Calculated properties

Within PET-OMat-S (machine-learned potential), BaSrZr2O6 (Amm2) is found to have a volume of the conventional unit cell of 297.4 Å³ and a number of atoms in the cell of 20.
hexagonal LiNbO₂ (P6₃/mmc) was studied in MACE-MPA-0 (machine-learned potential), where its volume of the conventional unit cell equals 81.23 Å³, its number of atoms in the cell equals 8 and its volume per atom equals 10.15 Å³.
WSb2O6 (P21) was studied in r2SCAN meta-GGA, where its volume of the conventional unit cell equals 256.7 Å³, its number of atoms in the cell equals 18 and its volume per atom equals 14.26 Å³.
monoclinic SbAsTeSe₂ (Cm) was studied in DFT-LDA, where its volume of the conventional unit cell equals 520.0 Å³ and its number of formula units Z equals 4.
hexagonal Mg₃AuGa₅ (P6̄2m) was studied in r2SCAN meta-GGA, where its volume of the conventional unit cell (Z = 1) equals 162.9 Å³.
Within PET-OMat-S (machine-learned potential), Fe2Pt2Ni3 (Cmmm) is found to have a volume of the conventional unit cell of 172.7 Å³ and a number of formula units Z of 2.
Within LAK, tetragonal LaNiGa₃ (I4mm) is found to have a volume of the conventional unit cell (10 atoms) of 196.3 Å³.
rhombohedral ordered BaSe₀.₅S₀.₅ (R3̄m) was studied in HSE06 hybrid DFT, where its volume of the conventional unit cell (hexagonal axes, 12 atoms) equals 416.6 Å³.
tetragonal LaNiAl₃ (I4mm) was studied in revPBE, where its volume of the conventional unit cell equals 197.9 Å³ and its number of formula units Z equals 2.
Within HSE06 hybrid DFT, trigonal CaCO₃ (P321) is found to have a volume of the conventional unit cell of 186.9 Å³, a number of atoms in the cell of 15 and a volume per atom of 12.46 Å³.
Within GGA-PBE, V6Co16GeSi6 (Fm-3m) is found to have a volume of the conventional unit cell (116 atoms) of 1327 Å³ and a volume per atom of 11.44 Å³.
orthorhombic HgSnAs₂ (Pmn2₁) was studied in SevenNet-0 (machine-learned potential), where its volume of the conventional unit cell (8 atoms) equals 242.7 Å³.